## PdAuGe₂ (space group P-3m1)
r2SCAN meta-GGA results
imaginary part of the interband dielectric function at 3 eV: 8.6
imaginary part of the interband dielectric function at 5 eV: 5.8

## Li2In (space group Cmcm)
r2SCAN meta-GGA results
imaginary part of the interband dielectric function at 0.5 eV: 17
imaginary part of the interband dielectric function at 0.75 eV: 13
imaginary part of the interband dielectric function at 1 eV: 11
imaginary part of the interband dielectric function at 1.25 eV: 12
imaginary part of the interband dielectric function at 1.5 eV: 11
imaginary part of the interband dielectric function at 2 eV: 14

## Ca₂Cu₄AuGe₃ (space group P-4m2)
r2SCAN meta-GGA results
imaginary part of the interband dielectric function at 0.5 eV: 74
imaginary part of the interband dielectric function at 0.75 eV: 46
imaginary part of the interband dielectric function at 1 eV: 31
imaginary part of the interband dielectric function at 1.25 eV: 25
imaginary part of the interband dielectric function at 1.5 eV: 20
imaginary part of the interband dielectric function at 2 eV: 11

## Sr₅InGa₅ (space group P-6m2)
r2SCAN meta-GGA results
imaginary part of the interband dielectric function at 0.5 eV: 50
imaginary part of the interband dielectric function at 0.75 eV: 31
imaginary part of the interband dielectric function at 1 eV: 30
imaginary part of the interband dielectric function at 1.25 eV: 26
imaginary part of the interband dielectric function at 1.5 eV: 22
imaginary part of the interband dielectric function at 2 eV: 17

## HfNiZn (space group P-62m)
r2SCAN meta-GGA results
imaginary part of the interband dielectric function at 0.5 eV: 79
imaginary part of the interband dielectric function at 0.75 eV: 50
imaginary part of the interband dielectric function at 1 eV: 28
imaginary part of the interband dielectric function at 1.25 eV: 20
imaginary part of the interband dielectric function at 1.5 eV: 17
imaginary part of the interband dielectric function at 2 eV: 27

## In2Al (space group I4/mcm)
r2SCAN meta-GGA results
imaginary part of the interband dielectric function at 0.5 eV: 202
imaginary part of the interband dielectric function at 0.75 eV: 110
imaginary part of the interband dielectric function at 1 eV: 80
imaginary part of the interband dielectric function at 1.25 eV: 53
imaginary part of the interband dielectric function at 1.5 eV: 36
imaginary part of the interband dielectric function at 2 eV: 18

## LaIrInGa₄ (space group P4/mmm)
r2SCAN meta-GGA results
imaginary part of the interband dielectric function at 0.5 eV: 37
imaginary part of the interband dielectric function at 0.75 eV: 35
imaginary part of the interband dielectric function at 1 eV: 31
imaginary part of the interband dielectric function at 1.25 eV: 24
imaginary part of the interband dielectric function at 1.5 eV: 20
imaginary part of the interband dielectric function at 2 eV: 18

## CaLa2Ag6 (space group P6/mmm)
r2SCAN meta-GGA results
imaginary part of the interband dielectric function at 0.5 eV: 73
imaginary part of the interband dielectric function at 0.75 eV: 48
imaginary part of the interband dielectric function at 1 eV: 35
imaginary part of the interband dielectric function at 1.25 eV: 28
imaginary part of the interband dielectric function at 1.5 eV: 18
imaginary part of the interband dielectric function at 2 eV: 9.3

## CuAg₆Zn₅ (space group Immm)
r2SCAN meta-GGA results
imaginary part of the interband dielectric function at 3 eV: 8.2
imaginary part of the interband dielectric function at 5 eV: 3.7

## MnCoCuGa (space group F-43m)
r2SCAN meta-GGA results
imaginary part of the interband dielectric function at 3 eV: 8.1
imaginary part of the interband dielectric function at 5 eV: 8.6

## Cu3Ag (space group C2/m)
r2SCAN meta-GGA results
imaginary part of the interband dielectric function at 3 eV: 6.1
imaginary part of the interband dielectric function at 5 eV: 5.3

## SrTiPd₆ (space group P4/mmm)
r2SCAN meta-GGA results
imaginary part of the interband dielectric function at 0.5 eV: 41
imaginary part of the interband dielectric function at 0.75 eV: 17
imaginary part of the interband dielectric function at 1 eV: 13
imaginary part of the interband dielectric function at 1.25 eV: 25
imaginary part of the interband dielectric function at 1.5 eV: 37
imaginary part of the interband dielectric function at 2 eV: 28

## CaPd₃Bi₂ (space group C2/m)
r2SCAN meta-GGA results
imaginary part of the interband dielectric function at 3 eV: 11
imaginary part of the interband dielectric function at 5 eV: 6.8

## YCu6Al5 (space group Fddd)
r2SCAN meta-GGA results
imaginary part of the interband dielectric function at 3 eV: 17
imaginary part of the interband dielectric function at 5 eV: 6.8

## Ca₂La₂PdPt₂ (space group C2/m)
r2SCAN meta-GGA results
imaginary part of the interband dielectric function at 3 eV: 7.8
imaginary part of the interband dielectric function at 5 eV: 7.3

## TiRh₅As (space group P4/mmm)
r2SCAN meta-GGA results
imaginary part of the interband dielectric function at 3 eV: 28
imaginary part of the interband dielectric function at 5 eV: 7.6